Simulation summary

trigonal Ti2Ni3Zn in P-3m1 was studied in r2SCAN meta-GGA (remark: the magnetic order is undecided), where its total magnetic moment per atom equals 0.00 μB per atom.
orthorhombic Ba2MgAlSi2 in Ibam was studied in r2SCAN meta-GGA, where its total magnetic moment per atom equals 0.11 μB per atom.
trigonal ordered TiW0.5Mo0.5Co4 in P3m1 (+1.8% shear deformation between [0001] and [1-100]) was studied in optPBE-vdW, where its total magnetic moment per atom equals 0.49 μB per atom.
KU2S6 in Immm was studied in MS-B86bl (remark: doubtful: the k-mesh, or the interpolation on it, may be too coarse), where its total magnetic moment per atom equals 0.39 μB per atom.